Computed values

| Formula | Symmetry | Method | Shear modulus μ [GPa] | Elastic modulus [GPa] |
|---|---|---|---|---|
| LiBe₂(BO₃)Cl₂ | C2 | r²SCAN+rVV10 | 28.4 | 71.6 |